Compound & Space group & Functional & Result \\
\hline
Y2GeSb & Cmcm & r²SCAN+rVV10 & average imaginary part of the interband relative permittivity (800–2500 nm) 19 \\
NiPt3 & C2/m & r²SCAN with spin–orbit coupling & dimensionless magnetic hardness (κ) 3.35; upper bound on (BH)_max 27 kJ/m³; μ₀M_spin 0.37 T \\